DFT results

orthorhombic ordered Ba0.75Ca0.25Te (Cmmm, #65) by hybrid DFT (HSE06) => calculated E_gap 2.22 eV
monoclinic C4H5ClN2O4 (P2_1/c, #14) by HSE06+D3 => calculated E_gap 4.69 eV
PdAuSn2 (P-3m1) by hybrid DFT (HSE06) => calculated E_gap 0.00 eV
CuInSnSe4 (I-4) by hybrid DFT (HSE06) => calculated E_gap 1.31 eV; vs expt.: CuInSnSe4 (tetragonal): band gap 0.71 eV